Calculated properties

According to r²SCAN, In3GaP2Sb2 (R3m) has a calculated band gap of 0.00 eV.